Simulation summary

Compound, Symmetry, Functional, States at the Fermi level [per eV per atom]
RuScLa, P4/nmm, DFT-r2SCAN, 0.68